| Crystal | Space group | Method | Result |
|---|---|---|---|
| monoclinic Sr2YbAmO6 | P21/c | r²SCAN | field gradient Vzz (Sr) -5.09 ×10²¹ V/m²; field gradient's asymmetry (Sr) 0.14; quadrupole coupling size (Sr) 37.5 MHz; highest NQR line (Sr) 6.25 MHz |
| tetragonal Ti2TaRh | P4/mmm | r²SCAN | shear modulus 71.5 GPa; Young's modulus 189 GPa; Poisson ratio 0.32; density 9.85 g/cm³; hydrostatic bulk modulus 179 GPa; universal anisotropy index 0.43 |